Simulation summary

Within G0W0+BSE, PNO2F6 in #12 is found to have a binding energy E_b of the lowest-energy direct exciton of 3.199 eV, a first bright exciton energy E_X of 7.559 eV and a refractive index n at 589 nm with electron-hole interaction of 1.370.